Calculated properties

With r2SCAN, we obtain for Rh4Sn3Bi (Pm) an electrons per atom (filled shells, Rh 4d) of 8.5, a band centre from the Fermi level (filled shells, Rh 4d) of -2.38 eV, an electrons per atom (filled shells, Sn 5s) of 1.4, a band centre from the Fermi level (filled shells, Sn 5s) of -7.64 eV, an electrons per atom (filled shells, Sn 5p) of 2.4 and a band centre from the Fermi level (filled shells, Sn 5p) of -3.26 eV.
Calculations on Ba4CaCu2O6(CO3) (Amm2) with r2SCAN+U yield an electrons per atom (filled shells, O 2p) of 5.1 and a band centre from the valence band top (filled shells, O 2p) of -2.73 eV.
Calculations on La2PtZn3 (Pmm2) with r2SCAN yield an electrons per atom (filled shells, La 5d) of 2.5, a band centre from the Fermi level (filled shells, La 5d) of -2.24 eV, an electrons per atom (filled shells, La 4f) of 0.2, a band centre from the Fermi level (filled shells, La 4f) of -1.68 eV, an electrons per atom (filled shells, Pt 5d) of 9.1 and a band centre from the Fermi level (filled shells, Pt 5d) of -3.36 eV.
Calculations on C11H18N2O2 (P-1) with r2SCAN+rVV10 yield an electrons per atom (filled shells, N 2p) of 3.9 and a band centre from the valence band top (filled shells, N 2p) of -4.96 eV.
With r2SCAN, we obtain for Ag7Te2Se2 (Cm) an electrons per atom (filled shells, Se 4p) of 4.8 and a band centre from the Fermi level (filled shells, Se 4p) of -2.96 eV.
With r2SCAN, we obtain for CrMnNi2 (I4/mmm) an electrons per atom (filled shells, Cr 3d) of 5.1, a band centre from the Fermi level (filled shells, Cr 3d) of -2.29 eV, an electrons per atom (filled shells, Mn 3d) of 5.6, a band centre from the Fermi level (filled shells, Mn 3d) of -3.02 eV, an electrons per atom (filled shells, Ni 3d) of 8.8 and a band centre from the Fermi level (filled shells, Ni 3d) of -2.04 eV.
With r2SCAN, we obtain for Cu6AgAu5 (Cmmm) an electrons per atom (filled shells, Cu 3d) of 9.8, a band centre from the Fermi level (filled shells, Cu 3d) of -2.53 eV, an electrons per atom (filled shells, Ag 4d) of 9.8, a band centre from the Fermi level (filled shells, Ag 4d) of -5.10 eV, an electrons per atom (filled shells, Au 5d) of 9.8 and a band centre from the Fermi level (filled shells, Au 5d) of -4.87 eV.
With r2SCAN, we obtain for MgRhPdSn (F-43m) an electrons per atom (filled shells, Rh 4d) of 8.7, a band centre from the Fermi level (filled shells, Rh 4d) of -2.47 eV, an electrons per atom (filled shells, Pd 4d) of 9.5, a band centre from the Fermi level (filled shells, Pd 4d) of -3.67 eV, an electrons per atom (filled shells, Sn 5s) of 1.4 and a band centre from the Fermi level (filled shells, Sn 5s) of -8.67 eV.
Calculations on YGa5Al (P4/mmm) with r2SCAN yield an electrons per atom (filled shells, Al 3p) of 2.1 and a band centre from the Fermi level (filled shells, Al 3p) of -5.22 eV.
With r2SCAN+rVV10, we obtain for Ge3AsTe4 (Imm2) an electrons per atom (filled shells, Ge 4s) of 1.8, a band centre from the Fermi level (filled shells, Ge 4s) of -7.92 eV, an electrons per atom (filled shells, Ge 4p) of 2.3, a band centre from the Fermi level (filled shells, Ge 4p) of -4.28 eV, an electrons per atom (filled shells, As 4s) of 1.9 and a band centre from the Fermi level (filled shells, As 4s) of -10.85 eV.
With r2SCAN+rVV10, we obtain for RbHgRhCl6 (P312) an electrons per atom (filled shells, Cl 3p) of 5.5 and a band centre from the valence band top (filled shells, Cl 3p) of -2.36 eV.
Calculations on Co2Ni4Ga2C (P4/mmm) with r2SCAN yield an electrons per atom (filled shells, Ga 4p) of 2.4, a band centre from the Fermi level (filled shells, Ga 4p) of -4.25 eV, an electrons per atom (filled shells, C 2p) of 3.4 and a band centre from the Fermi level (filled shells, C 2p) of -6.23 eV.